Computed values

Q: What does HSE06 with spin–orbit coupling give for Sr₂CaP₄ in Fdd2, No. 43?
A: The a-axis electrical conductivity per relaxation time σ/τ of the undoped material at 900 K is 0.00058 ×10¹⁸ per Ω m s, the intrinsic b-axis conductivity per unit relaxation time (σb/τ) at T = 900 K is 0.0017 ×10¹⁸ per Ω m s and the intrinsic c-axis conductivity normalised by the relaxation time τ at 900 K is 0.0018 ×10¹⁸ per Ω m s.

Q: What does r²SCAN+rVV10 give for LaGaBi₂ in P4/mmm, No. 123?
A: The shear modulus is 18.8 GPa, the modulus of elasticity in tension is 50.8 GPa, the Poisson's ratio is 0.35, the density is 9.26 g cm⁻³, the bulk modulus (K) is 56.5 GPa and the universal elastic anisotropy (AU) is 1.1.

Q: What does r²SCAN shifted to the HSE06 gap give for LuPaO₄ in P4/mmm, No. 123?
A: The refractive index n (λ → ∞) is 2.15, the high-frequency dielectric constant is 4.64, the index of refraction n for 589 nm light is 2.20, the optical anisotropy Δn in the long-wavelength limit is 0.039, the birefringence at 589 nm is 0.045 and the Abbe number is 34.

Task: estimate the TPSS result for SnPbAs₂ in R3m, No. 160.
Answer: theoretical bandgap energy 0.0 eV

Task: estimate the hybrid DFT (HSE06) result for Cs₂FeBrF₆ in I4/mmm, No. 139 (+2.4% uniaxial strain along [110], other dimensions held).
Answer: net spin moment 0.5 μB/atom

Q: What does r²SCAN+rVV10 give for Nb₃B₄(001)/FeP₂(010)?
A: The d_min (film–substrate) is 2.44 Å and the dipole-induced potential shift at the interface is -1.30 eV.

Task: estimate the r²SCAN+U result for MgMoO₄ in Pna2₁, No. 33.
Answer: shear modulus 23 GPa and modulus of elasticity in tension 60 GPa

Task: estimate the rVV10 result for a sheet of PbCdI₄ in C2/m, No. 12 (1 layer).
Answer: theoretical Eg^dir 2.448 eV

Task: estimate the DFT (r2SCAN) result for ZrW2B4 in Immm.
Answer: DOS at EF 0.28 per eV per atom

Q: What does hybrid DFT (HSE06) give for the Hᵢ–Ta_W pair in 2H-WSe₂ in P6₃/mmc, No. 194 (remark: shallow levels aren't counted)?
A: The q (only stable state) is 0 e.

Task: estimate the DFT (LDA) result for the (110) IrIn₂ surface in Fm3̄m, No. 225 (4.5 Å film).
Answer: theoretical bandgap energy 0.0 eV

Q: What does r²SCAN+U give for NiSeO2 in P1?
A: The net spin moment is 0.0 μB/atom.